{"compound": "MgHg3S3Te", "space_group": "P3m1", "method": "PET-OMat-S (machine-learned potential)", "cell volume V [Å³]": 452.1, "number of formula units Z": 2}
{"compound": "YTbCF2", "space_group": "P3m1, No. 156", "method": "r2SCAN", "cell volume V (Z = 1) [Å³]": 73.95}
{"compound": "Sn2VS6", "space_group": "C2/m, No. 12", "method": "PBE+D3(BJ)", "cell volume V (Z = 2) [Å³]": 371.8, "volume per atom [Å³]": 20.65}
{"compound": "2H-SnS2", "space_group": "P-3m1", "method": "PBE+D3(BJ)", "cell volume V [Å³]": 67.54, "number of formula units Z": 1}
{"compound": "Be3Rh", "space_group": "P63/mmc, No. 194", "method": "PBEsol", "cell volume V (8 atoms) [Å³]": 73.92}
{"compound": "NbV3O8", "space_group": "Cmmm", "method": "PBEsol", "cell volume V (24 atoms) [Å³]": 244.4}
{"compound": "WTaSb", "space_group": "P4/nmm, No. 129", "method": "r2SCAN", "cell volume V [Å³]": 123.3, "number of formula units Z": 2}
{"compound": "tungsten", "space_group": "Im-3m, No. 229", "method": "r2SCAN", "cell volume V (2 atoms) [Å³]": 31.82}